formula	symmetry	case	theory	remark	result
(001)-oriented orthorhombic UAu2Al surface	#62	terminated by 2 Au over UAl	r2SCAN	-	shift of the outer Au atoms toward the vacuum, relative to the slab midplane -0.22 Å
tetragonal Ca5CuAg4	#123	-	r2SCAN	-	absorption cross section per particle volume (C_abs/V) for a small sphere immersed in water, 400 to 700 nm 45 μm²/μm³; absorption cross section per particle volume (C_abs/V) for a small sphere immersed in water, 700 to 1350 nm 7.9 μm²/μm³
rhombohedral Sc4PdAgGa2	#166	-	r2SCAN	-	real part of the dielectric constant at a wavelength of 633 nm 2.7; absorptive part ε2 of the complex permittivity for 633 nm light 12
triclinic Cu2InAlSe2S2	#1	-	a fit to the RPA's screening (on r2SCAN's bands)	-	screening parameter 1.24 Å⁻¹
monoclinic HfMo2Mn9	#8	-	r2SCAN	-	elastic constant C44 80.4 GPa; elastic constant C55 87.0 GPa; elastic constant C66 77.5 GPa; elastic constant C15 -0.5 GPa; elastic constant C25 3.3 GPa; elastic constant C35 -5.6 GPa
InI(010)/BaF2(110) junction	-	-	r2SCAN+rVV10 with HSE06 band edges	-	valence band lineup (InI measured from BaF2) 4.81 eV; conduction band lineup (InI measured from BaF2) -2.61 eV
Hg2CdSe3	Cc	holes	r2SCAN + spin-orbit coupling	The undoped crystal's own electrons and holes change the coefficient by 10 μV/K or more up to 10¹⁹ per cm³ at 300 K, up to 10²⁰ at 600 K and up to 10²⁰ at 900 K, and the second set's often at heavier doping and lower temperature too. Those values, of which some even have their sign reversed, hang on the gap, and on giving electrons and holes the same relaxation time. r2SCAN can close a real gap	thermopower at 300 K for a doping level of 1e+18 cm⁻³ -47 μV K⁻¹; thermopower at 300 K for a doping level of 1e+19 cm⁻³ 150 μV K⁻¹; thermopower at 300 K for a doping level of 1e+20 cm⁻³ 125 μV K⁻¹; thermopower at 300 K for a doping level of 1e+21 cm⁻³ 51 μV K⁻¹
rhombohedral Al4BAs4Sb	#160	-	r2SCAN	-	crystal density 4.008 g cm⁻³; avg. NN distance rNN 2.375 Å; a-axis length 3.973 Å; c lattice constant 49.12 Å; ⟨d⟩ from the Al site to its 4 NNs 2.479 Å
monoclinic Sn2SeS3	#8	-	r2SCAN + spin-orbit coupling	The undoped crystal's own electrons and holes change the coefficient by 10 μV/K or more up to 10¹⁸ per cm³ at 900 K, and the second set's often at heavier doping and lower temperature too. Those values hang on the gap, and on giving electrons and holes the same relaxation time. r2SCAN usually makes a gap too narrow. HSE06 gives these bands a gap of 1.79 eV	intrinsic carrier density at 900 K 7.3e+16 cm⁻³
C2N2Te3	Pnma	-	r2SCAN	doubtful	hole effective mass (harmonic mean over directions) 0.829 m_0
tetragonal TiTa2Si2	#127	-	r2SCAN-L	-	volume per atom 15.4 Å^3/atom
BaAgP(10-10)/Si(100) junction, coincidence cell 2	-	-	r2SCAN+rVV10 with HSE06 band edges	-	valence band lineup (BaAgP measured from Si) 0.357 eV; conduction band lineup (BaAgP measured from Si) -0.0234 eV